First-principles data

Cu2MnSnTe2Se2 (C2), calculated at 300 K
functional: r2SCAN+rVV10
frequency at 50% cumulative lattice thermal conductivity: 29 cm-1
frequency at 90% cumulative lattice thermal conductivity: 71 cm-1

Mn5Si3-type Y5Si3, calculated at 300 K
functional: DFT-r2SCAN
frequency at 50% cumulative lattice thermal conductivity: 49 cm-1
frequency at 90% cumulative lattice thermal conductivity: 119 cm-1